Simulation summary

At the PET-OMAD-S (machine-learned potential) level, Si9 Sn1 (I4̄) shows a cell volume of 423.5 Å³ and a number of formula units Z of 2.

At the LDA level, Xe (Fmmm) shows a unit cell volume of 435.4 Å³ and a number of atoms in the cell of 8.

According to rev-vdW-DF2, Au2 Ga1 Sb1 (R3m) has a unit cell volume (hexagonal axes) of 259.0 Å³, a number of atoms in the cell of 12 and a volume per atom of 21.58 Å³.

At the MACE-MPA-0+D3(BJ) (machine-learned potential) level, Ba1 Hf2 O6 Pb1 (Pmm2) shows a cell volume V (Z = 1) of 145.2 Å³.

According to HSE06, Ga1 In1 Nb1 (Cmcm) has a unit cell volume of 219.5 Å³ and a number of formula units Z of 4.

At the r2SCAN level, Ag2Cu3 (I4/mmm) shows a cell volume (10 atoms) of 138.0 Å³.

According to PBE, nickel disilicide (Fm3̄m) has a volume of the conventional unit cell of 161.5 Å³, a number of formula units Z of 4 and a volume per atom of 13.46 Å³.

At the GFN1-xTB (tight binding) level, wurtzite copper(I) chloride shows a conventional cell volume of 83.66 Å³ and a number of atoms in the cell of 4.

At the LDA level, LiMgPdSn-type RuFeCoSi shows a unit-cell volume of 181.7 Å³ and a number of atoms in the cell of 16.

According to PBE, Au4PbSiP4 (Amm2) has a cell volume of 420.2 Å³, a number of atoms in the cell of 20 and a volume per atom of 21.01 Å³.

According to HSE06, indium nitride (P4₂/mnm) has a conventional cell volume (Z = 4) of 129.6 Å³ and a volume per atom of 16.20 Å³.

At the PBE level, Fe3 Ni4 (C2/m) shows a volume of the unit cell (14 atoms) of 158.2 Å³ and a volume per atom of 11.30 Å³.

At the r2SCAN level, Bi1 K2 O6 Pu1 (Fm3̄m) shows a unit cell volume (40 atoms) of 637.6 Å³ and a volume per atom of 15.94 Å³.

At the r2SCAN+SOC level, Sb1 Ta8 (I4/mmm) shows a unit cell volume (Z = 2) of 331.1 Å³.

At the r2SCAN level, Ba3Sr2Nb4O15 (P3m1) shows a unit cell volume (Z = 1) of 335.8 Å³.

At the HSEsol level, Cu2 Sr1 Te4 Th1 (P3̄m1) shows a volume of the conventional unit cell of 238.4 Å³ and a number of formula units Z of 1.

According to PET-OMAD-S (machine-learned potential), rock-salt rubidium hydride has a volume of the conventional unit cell of 208.9 Å³ and a number of formula units Z of 4.

According to CHGNet 0.3.0 (machine-learned potential), strontium (Im3̄m) has a volume of the conventional unit cell of 108.0 Å³ and a number of atoms in the cell of 2.

According to r2SCAN, O6 Pb1 Sc2 Zr1 (R32) has a unit cell volume (hexagonal axes) of 387.2 Å³ and a number of atoms in the cell of 30.

According to HSE06, ordered Rb₀.₅Na₀.₅Mg₀.₂₅Zn₀.₇₅As (Fmm2) has a unit cell volume (48 atoms) of 1227 Å³ and a volume per atom of 25.55 Å³.

At the r2SCAN level, In3 La1 Y2 (P4/mmm) shows a unit-cell volume of 167.5 Å³ and a number of formula units Z of 1.

According to LDA, SiSn (P-6m2) has a cell volume V of 212.6 Å³ and a number of atoms in the cell of 8.

According to r2SCAN, Al19 Au1 La5 (I4mm) has a cell volume (Z = 2) of 1057 Å³.

According to HSE06, ZrPtSn (P-62m) has a cell volume V (9 atoms) of 177.5 Å³ and a volume per atom of 19.73 Å³.